Calculated properties

r2SCAN+rVV10 predicts that the silver telluride Ag<sub>13</sub>Te (P-1) has a net magnetic moment μ of 0.00 μB/atom.

hybrid DFT (HSE06) gives RuCu2Ag (F-43m) a lowest zone-centre optic mode frequency (negative when imaginary) of 137.2 cm^-1.

r2SCAN+rVV10 with HSE06 band edges gives As on Sb's site in Sr5Al2Sb6 (Pnma) (site 8d at 0.17 0.56 0.17, in the growth that favours it most) (remark: Its formation energy is below zero at every Fermi level, so either the crystal takes up this defect in bulk, or a competing phase that would limit it isn't listed) a formation energy with the Fermi level at midgap of -0.13 eV.

r2SCAN+rVV10 gives C6H5O7PSSn2 (P-1) an average net Bader charge per Sn atom of 1.52 e, an average net Bader charge per H atom of 0.20 e, an average net Bader charge per C atom of -0.16 e, an average net Bader charge per P atom of 3.68 e, an average net Bader charge per O atom of -1.45 e and an average net Bader charge per S atom of 3.37 e.